First-principles data

compound & space group & case & theory & remark & result \\
\hline
SmBi2O4Br & P4/mmm & neutral Br-on-Bi antisite, 32-atom cell & DFT-HSE06 & - & net spin magnetisation per cell 20 μB; maximum atom-resolved spin moment 4.918 μB \\
rhombohedral MgZn$_{6}$S$_{7}$ & R3m, #160 & neutral zinc vacancy defect (Vac$_\text{Zn}$) (site 3 of 6), cell size N$_{atoms}$ = 42 & DFT-PBEsol & doubtful & net spin magnetisation per cell 0.166 μB; maximum atom-resolved spin moment 0.032 μB \\
Heusler Co$_{2}$MnGa & - & palladium substitutional on manganese (Pd$_\text{Mn}$), 1/8 substitution & DFT (LDA) & doubtful & net spin magnetisation per cell 31.18 μB \\
cubic Ni$_{7}$Zn & Fm-3m, #225 & neutral oxygen at an interstitial site (O$_\text{i}$), cell size N$_{atoms}$ = 32 & DFT-PBEsol & doubtful & net spin magnetisation per cell 12.47 μB \\
rhombohedral TiRuO$_{3}$ & R-3, #148 & neutral ruthenium vacancy defect (Vac$_\text{Ru}$), cell size N$_{atoms}$ = 40 & DFT-PBEsol & - & net spin magnetisation per cell 2 μB; maximum atom-resolved spin moment 0.264 μB \\
monoclinic Cs$_{2}$TeO$_{2}$F$_{4}$ & C2/m, #12 & neutral fluorine vacancy defect (Vac$_\text{F}$), cell size N$_{atoms}$ = 36 & DFT-r2SCAN & - & net spin magnetisation per cell 1 μB; maximum atom-resolved spin moment 0.307 μB \\
trigonal NaAcFeH$_{6}$ & P3m1, #156 & neutral hydrogen vacancy defect (Vac$_\text{H}$) (site 2 of 2), cell size N$_{atoms}$ = 27 & rSCAN & - & net spin magnetisation per cell 1 μB; maximum atom-resolved spin moment 0.566 μB \\
trigonal HfZrSn$_{2}$Se$_{8}$ & P3m1, #156 & antimony substitutional on selenium (Sb$_\text{Se}$) (site 7 of 8), 1/32 substitution & DFT-PBEsol & doubtful: the moment doesn't fit the electron count, so bands are partly filled on this k-mesh & net spin magnetisation per cell 0.752 μB; maximum atom-resolved spin moment 0.306 μB \\